Calculated properties

With PBEsol + spin-orbit coupling, we obtain for Hf2RhAu3 in P4mm, tetragonal a resistivity at 300 K of 48 μΩ cm.
With harmonic phonons in HSE06 (with PBEsol+U's Born charges), we obtain for Li2FeW2O8 in P-1, triclinic a root-mean-square displacement of O along one axis at 298 K by HSE06 of 0.085 Å and a mean frequency of O's phonons by HSE06 of 475 cm⁻¹.
Calculations on Ti2Fe4Al3 in P-3m1, trigonal with r2SCAN meta-GGA yield a bulk modulus of 159 GPa.
Calculations on LiTlFe2Cl8 in C2/m, monoclinic with r2SCAN+U+rVV10 yield a magnetic moment of 0.0 μB/atom.
With r2SCAN meta-GGA, we obtain for PbMgF6 in R-3, rhombohedral (evaluated at temperature T = 300 K) a lattice thermal conductivity of 4.9 W/(m K), an isotopically pure lattice thermal conductivity of 4.9 W/(m K), a lattice thermal conductivity in 100 nm grains of 3.7 W/(m K), a lattice thermal diffusivity of 1.9 mm²/s, an isochoric heat capacity of 2.54 MJ/(m³ K) and a heat capacity weighted anharmonic linewidth percent of frequency of 3.2.
Calculations on In4AlN2Sb3 in R3m, rhombohedral with r2SCAN meta-GGA yield a volume of 25 Å³/atom.
With r2SCAN meta-GGA, we obtain for a (10-10)-oriented surface of NiAs-type cobalt monoarsenide a surface energy of 1.2 J/m2.
With r2SCAN+rVV10, we obtain for K3USn2S6 in C2/m, monoclinic a magnetic moment of 0.0 μB/atom.
Calculations on TiNi3In2 in P4/mmm, tetragonal with DFT-LDA yield a volume of 14 Å³/atom.
With r2SCAN meta-GGA, we obtain for HfTi2NiIr2Al3 in Amm2, orthorhombic a states at the Fermi level of 0.16 per eV per atom.
Calculations on La15GdO24 in C2, monoclinic with r2SCAN meta-GGA yield an elastic constant (C11) of 180 GPa, an elastic constant (C12) of 95.9 GPa, an elastic constant (C13) of 81.8 GPa, an elastic constant (C22) of 165 GPa, an elastic constant (C23) of 97.6 GPa and an elastic constant (C33) of 183 GPa.
With r2SCAN meta-GGA, we obtain for Ti6VRh5 in Cmmm, orthorhombic a field gradient Vzz (V) of 0.11 ×10²¹ V/m², a field gradient's asymmetry (V) of 0.80, a quadrupole coupling size (V) of 0.137 MHz and a highest NQR line (V) of 0.027 MHz.
Calculations on Sr2MgReO6 in C2/m, monoclinic with r2SCAN meta-GGA yield a magnetic moment of 0.1 μB/atom.
Calculations on Tl on GaN (000-1) with r2SCAN meta-GGA yield an interface energy of 1.61 J/m².
Calculations on Am(IO3)3 in P2_1/c, monoclinic with r2SCAN meta-GGA yield a formation energy of -0.9 eV/atom.
In the lab, KrF2 (solid) shows a density of 3.24 g/cm³. Calculations on β-KrF2 in P42/mnm with r2SCAN+rVV10 yield an energy above hull of 19 meV/atom, a cohesive energy of 0.73 eV/atom and a density of 3.51 g/cm³.